{"formula": "Co2 F8 Ge1", "sg": "#2", "xc": "r2SCAN+U", "mean-field ordering temperature [K]": 45, "θ_CW [K]": -37, "bandwidth of the spin-wave dispersion [meV]": 8.8, "max. magnon speed [km s⁻¹]": 4.4}
{"formula": "Al1 Pd3", "sg": "#221", "xc": "DFT (PBEsol)", "DOS within ~0.4 eV of E_F [states/eV per atom]": 0.723}
{"formula": "Pd1 Sr2 Zn5", "sg": "#63", "xc": "DFT (r2SCAN)", "width of the hyperbolic frequency range [eV]": 0.00, "mean imaginary part of the interband dielectric function from 800 to 2500 nm": 54}
{"formula": "C2 K1 N5 O2", "sg": "#2", "case": "(101)-oriented surface", "xc": "DFT (r2SCAN)", "surface formation energy [J/m²]": 0.14}
{"formula": "Ga1 Pt1 V1", "sg": "#194", "xc": "DFT (r2SCAN)", "remark": "not the ground state; doubtful", "min. optical phonon freq. at Γ (imag. as negative) [cm⁻¹]": 75.28}
{"formula": "rhombohedral BiFeO3", "sg": "#161", "case": "+1.8% [1-100]/[11-20] shear strain", "xc": "PBEsol+DMFT", "largest persistent d-electron local moment in the paramagnet [Bohr magnetons]": 4.686, "maximum instantaneous local moment of a d shell [Bohr magnetons]": 4.714}
{"formula": "In5P2As3", "sg": "Cm", "case": "at 6 GPa", "xc": "GFN1-xTB (tight binding)", "remark": "without LO-TO splitting", "highest optical phonon frequency at Γ [cm⁻¹]": 387}
{"formula": "C13H16BNO2", "sg": "#15", "xc": "r2SCAN+rVV10", "compression modulus [GPa]": 8}